Computed values

NiMo₂ intermetallic (Fm3̄m, #225)
functional: r2SCAN
volume of the unit cell (12 atoms): 187.1 Å³

Ca₃SnO (calcium tin oxide) (P6₃/mmc, #194)
functional: r2SCAN
volume of the unit cell: 454.0 Å³
number of formula units Z: 4

Sc₃GaN₄ (scandium gallium nitride) (P4/mmm, #123)
functional: LDA
volume of the unit cell: 84.74 Å³
number of atoms in the cell: 8
volume per atom: 10.59 Å³

KF (potassium fluoride) (Fm3̄m, #225)
functional: PBEsol
volume of the unit cell (8 atoms): 149.4 Å³
volume per atom: 18.68 Å³

HfSi₃O₈ (P2/m, #10)
functional: PET-MAD-S 1.6+D3(BJ) (machine-learned potential)
volume of the unit cell: 106.1 Å³
number of formula units Z: 1

Sc₂TiGeN₂ (P6₃/mmc, #194)
functional: r2SCAN
volume of the unit cell (Z = 2): 157.7 Å³

Rh4AuSn3 (P4/mmm)
functional: PBEsol
volume of the unit cell (Z = 1): 129.7 Å³

Sr₂Pb₂As₃Cl₃ (Cm, #8)
functional: PBE
volume of the unit cell: 586.7 Å³
number of atoms in the cell: 20

Ag₂VAsO₆ (P1̄, #2)
functional: SevenNet-l3i5 (machine-learned potential)
volume of the unit cell: 281.1 Å³
number of atoms in the cell: 20
volume per atom: 14.06 Å³

MnFe₃Co₂Ni₄ intermetallic (Pmm2, #25)
functional: r2SCAN
volume of the unit cell (10 atoms): 113.6 Å³

KBiTi₂O₆ (potassium bismuth titanium oxide) (P4mm, #99)
functional: r2SCAN
volume of the unit cell: 127.3 Å³
number of formula units Z: 1

Zr₂NbC₃ (zirconium niobium carbide) (P3̄m1, #164)
functional: PBE
volume of the unit cell (6 atoms): 74.39 Å³

RbKMgGeO₄ (I4̄, #82)
functional: r2SCAN
volume of the unit cell: 259.0 Å³
number of atoms in the cell: 16

antifluorite Li2S (Fm-3m)
functional: PET-MAD-S 1.6+D3(BJ) (machine-learned potential)
volume of the unit cell: 178.2 Å³
number of atoms in the cell: 12
volume per atom: 14.85 Å³

BaZrP₂ (barium zirconium phosphide) (R3̄m, #166)
functional: rev-vdW-DF2
volume of the unit cell (hexagonal axes): 299.7 Å³
number of formula units Z: 3

Ba₆PS₂At₃ (C2/m, #12)
functional: r2SCAN+rVV10
volume of the unit cell: 930.2 Å³
number of formula units Z: 2